Simulation summary

Calculations on MnTi3Sb2(PO4)6 (P1, no. 1) with r2SCAN+U shifted to the HSE06 gap yield a calculated optical absorption onset relative to E_g of 0.00 eV, an absorption threshold for vertical transitions at α = 10 μm⁻¹ of 1.52 eV, a direct contribution to the absorption coefficient at 589 nm of 0.00 per μm and an ideal PCE at 0.5 μm absorber thickness (direct transitions only) of 15.5 %.

With r2SCAN shifted to the HSE06 gap, we obtain for Hf2TiPt4Sb4 (I-42m) a calculated optical absorption onset relative to E_g of 0.66 eV, an absorption threshold for vertical transitions at α = 10 μm⁻¹ of 2.02 eV, a direct contribution to the absorption coefficient at 589 nm of 19 per μm and an ideal PCE at 0.5 μm absorber thickness (direct transitions only) of 15.3 %.

With r2SCAN+rVV10 shifted to the HSE06 gap, we obtain for C13H13ClCuN2O2 (P-1, no. 2) a calculated optical absorption onset relative to E_g of 0.06 eV, an absorption threshold for vertical transitions at α = 10 μm⁻¹ of 2.67 eV, a direct contribution to the absorption coefficient at 589 nm of 0.00 per μm and an ideal PCE at 0.5 μm absorber thickness (direct transitions only) of 10.9 %.

With r2SCAN shifted to the HSE06 gap, we obtain for Y3CrS6 (Pnnm) a calculated optical absorption onset relative to E_g of 0.74 eV, an absorption threshold for vertical transitions at α = 10 μm⁻¹ of 2.74 eV, a direct contribution to the absorption coefficient at 589 nm of 3.2 per μm and an ideal PCE at 0.5 μm absorber thickness (direct transitions only) of 14.4 %.

Calculations on Sr2GaAlTe5 (Cmc21) with r2SCAN+rVV10 shifted to the HSE06 gap yield a calculated optical absorption onset relative to E_g of 0.30 eV, an absorption threshold for vertical transitions at α = 10 μm⁻¹ of 2.34 eV, a direct contribution to the absorption coefficient at 589 nm of 4.9 per μm and an ideal PCE at 0.5 μm absorber thickness (direct transitions only) of 26.3 %.

With r2SCAN shifted to the HSE06 gap, we obtain for ZnZr2F11 (C2/c, no. 15) a calculated optical absorption onset relative to E_g of 0.02 eV, an absorption threshold for vertical transitions at α = 10 μm⁻¹ of 2.80 eV, a direct contribution to the absorption coefficient at 589 nm of 0.00 per μm and an ideal PCE at 0.5 μm absorber thickness (direct transitions only) of 15.8 %.

With r2SCAN+rVV10 shifted to the HSE06 gap, we obtain for Na3Pb2PaSe6 (C2/m, no. 12) a calculated optical absorption onset relative to E_g of 0.43 eV, an absorption threshold for vertical transitions at α = 10 μm⁻¹ of 3.02 eV, a direct contribution to the absorption coefficient at 589 nm of 0.00 per μm and an ideal PCE at 0.5 μm absorber thickness (direct transitions only) of 9.0 %.

Calculations on Tl3Bi2TiTe6 (C2/m, no. 12) with r2SCAN+rVV10 shifted to the HSE06 gap yield a calculated optical absorption onset relative to E_g of 0.32 eV, an absorption threshold for vertical transitions at α = 10 μm⁻¹ of 1.43 eV, a direct contribution to the absorption coefficient at 589 nm of 11 per μm and an ideal PCE at 0.5 μm absorber thickness (direct transitions only) of 20.8 %.